orthorhombic CdHg3S2Se2 in Cmm2 was studied in r2SCAN (remark: doubtful: two programs disagree under PBEsol), where its extinction coefficient at 589 nm equals 0.648.